Calculated properties

According to r2SCAN+rVV10, Pt2IrTe6 [C2/m] has a permittivity at 633 nm (ε1) of 8.4 and a permittivity at 633 nm (ε2) of 17.

According to PBEsol+DMFT, MgCrCo2B4 [Pmmm] has a largest lasting moment of a d shell in the paramagnet of 0.197 μB, a largest instantaneous moment of a d shell of 1.841 μB and a mass enhancement of the quasiparticles of 1.341.

At the r²SCAN level, orthorhombic BeRbPO4 [Pna21] shows an energy above hull of 0.0 meV/atom, a cohesive energy of 5.45 eV/atom and a density of 3.39 g/cm³.

At the r²SCAN level, hexagonal Mg3Ca [P63/mmc] shows a bulk modulus of 31 GPa.

At the r2SCAN+U level, rhombohedral Fe5Ba7Ge2O20 [R-3m] shows a states at the Fermi level per eV per atom of its element (Ba 5d) of 0.004, a states at the Fermi level per eV per atom of its element (Fe 3d) of 0.094, a states at the Fermi level per eV per atom of its element (Ge 4s) of 0.001, a states at the Fermi level per eV per atom of its element (Ge 4p) of 0.002 and a states at the Fermi level per eV per atom of its element (O 2p) of 0.077.

According to r²SCAN, tetragonal CrScSr2AsO3 [P4/nmm] has a states at the Fermi level per eV per atom of its element (Sr 4d) of 0.046, a states at the Fermi level per eV per atom of its element (Sc 3d) of 0.010, a states at the Fermi level per eV per atom of its element (Cr 3d) of 1.05, a states at the Fermi level per eV per atom of its element (As 4s) of 0.020, a states at the Fermi level per eV per atom of its element (As 4p) of 0.51 and a states at the Fermi level per eV per atom of its element (O 2p) of 0.014.

At the r2SCAN+U level, Na2Ni(SO4)2·4H2O [P21/c] shows an elastic constant (C11) of 64.6 GPa, an elastic constant (C12) of 28.6 GPa, an elastic constant (C13) of 29.8 GPa, an elastic constant (C22) of 60.9 GPa, an elastic constant (C23) of 20.9 GPa and an elastic constant (C33) of 78.3 GPa.

At the r²SCAN level, monoclinic CaSr10 [C2/m] shows a mean Bader basin volume (Sr) of 53.4 Å³ and a mean Bader basin volume (Ca) of 79.1 Å³.

At the HSE06 with spin–orbit coupling level, orthorhombic MgSrSi [Pnma] shows a undoped conductivity over relaxation time (c, 300 K) of 0.0010 ×10¹⁸ per Ω m s, a undoped conductivity over relaxation time (c, 600 K) of 0.10 ×10¹⁸ per Ω m s and a undoped conductivity over relaxation time (c, 900 K) of 0.70 ×10¹⁸ per Ω m s.

At the G0W0@r2SCAN level, chalcopyrite CdSiAs2 [I-42d] shows a calculated excess of the least direct gap over the band gap by G0W0, before the exciton of 0.00 eV.

According to r²SCAN, hexagonal Rh7B3 [P63mc] has a unscreened plasma energy of free electrons of 2.50 eV, a plasmonic quality −ε1/ε2 at 633 nm of 0.51, a sunlight absorbed by an opaque piece of 31 %, a daylight through a 10 nm film of 21 % and a mean interband ε2 from 800 to 2500 nm of 70.

According to vdW-DF2, orthorhombic PtPd5Ta4 [Cmmm] has a formation energy of -0.34 eV per atom.

At the r²SCAN level, monoclinic Sn2MgNa2S6 [C2/m] shows an electronic permittivity by r2SCAN of 5.18.

According to r2SCAN+rVV10 shifted to the HSE06 gap, CuScSb2S5 [Cmc21] has a calculated onset above band gap of 0.27 eV, an onset of direct absorption at 10 per μm of 2.66 eV, a direct absorption at 589 nm of 2.4 per μm and an efficiency of an ideal solar cell 0.5 μm thick by direct absorption of 21.3 %.

At the HSE06 level, Nb2Mo4CuPt [Pmmm] (remark: doubtful: it includes the strain energy of another functional's geometry) shows a formation energy of 0.00 eV per atom.

According to r²SCAN, cubic MnCo2Se4 [Fd-3m] (T = 600 K) has a frequency below which heat is carried in 100 nm grains (50%) of 61 cm-1 and a frequency below which heat is carried in 100 nm grains (90%) of 143 cm-1.

According to r²SCAN, orthorhombic RhNdGe2 [Cmcm] has a mean Bader charge (Nd) of 1.59 e, a mean Bader charge (Rh) of -0.97 e and a mean Bader charge (Ge) of -0.31 e.

According to r2SCAN+rVV10, the orthorhombic perovskite-type LaScO3 (100)/Zn (0001) interface (remark: this method failed a lab check: a work of adhesion's change between two substrates) has a work of separation of 0.78 J/m² and a work of adhesion (at most twice the metal's surface energy) of 0.78 J/m².

At the r2SCAN+rVV10 level, hexagonal CdS (10-10) on a monoclinic HfO2 (11-1) substrate shows a work of separation of 0.801 J/m², a shortest distance across of 2.36 Å and an interface dipole of 0.628 eV.

According to r²SCAN, Rh2Sn [Pnma] has a Curie temperature of 52 K, a mean field temperature of 63 K, a Curie Weiss temperature of 63 K and a magnon bandwidth of 273 meV.

According to HSE06+BSE, tetragonal InCsF2Cl2 [P4/mmm] has a binding energy of the lowest direct exciton of 0.879 eV, an energy of the lowest bright exciton of 4.159 eV, a reflectance at 589 nm of 7.738 % and a refractive index at 589 nm of 1.771.

According to HSE06 with spin–orbit coupling, holes in LiBa2AlS4 [P21/m] has a Seebeck coefficient at 600 K (doping 1e+18 per cm³) of 647 μV/K, a Seebeck coefficient at 600 K (doping 1e+19 per cm³) of 449 μV/K, a Seebeck coefficient at 600 K (doping 1e+20 per cm³) of 256 μV/K and a Seebeck coefficient at 600 K (doping 1e+21 per cm³) of 90 μV/K.

At the r2SCAN+rVV10 level, orthorhombic ZrTe5 [Cmcm] shows a bulk modulus of 25 GPa.

At the r2SCAN+rVV10 shifted to the HSE06 gap level, monoclinic ReCs2I4Br2 [C2/m] shows a calculated onset above band gap of 0.18 eV, an onset of direct absorption at 10 per μm of 2.49 eV, a direct absorption at 589 nm of 0.00 per μm and an efficiency of an ideal solar cell 0.5 μm thick by direct absorption of 13.6 %.